Ga2Al3 (R-3m); HSE06 hybrid DFT; calculated VBM–CBM gap 0.0 eV
I6MgPb2 (C2/m), -1.5% [010] uniaxial strain; rVV10; calculated VBM–CBM gap 2.3 eV
Br3FrNi (P63/mmc); HSE06 hybrid DFT; calculated VBM–CBM gap 3.7 eV
GeO5Pm2 (P21/c); HSE06 hybrid DFT (remark: 4f levels left out); calculated VBM–CBM gap 5.7 eV
O4SiSr2 (Pnma); HSE06 hybrid DFT; calculated VBM–CBM gap 5.2 eV
AlCuIrNb (F-43m); HSE06 hybrid DFT; calculated VBM–CBM gap 0.5 eV
Br6CsW (R-3m), ε_biax = +1.5% in the (0001) plane; r2SCAN meta-GGA; calculated VBM–CBM gap 0.0 eV
Cs3AlSb2 (Ibam); HSE06 hybrid DFT; calculated VBM–CBM gap 1.2 eV
Au2NiGe (P21), no spin; r2SCAN meta-GGA; calculated VBM–CBM gap 0.0 eV
CdPb3Se4 (R-3m); r2SCAN+rVV10; calculated VBM–CBM gap 0.7 eV
AlLaO6W (P312), (11-20)-oriented surface, 7.6 Å thin film; HISS+SOC; calculated VBM–CBM gap 5.0 eV
BaPt4Sn4 (P42/n); r2SCAN meta-GGA; calculated VBM–CBM gap 0.0 eV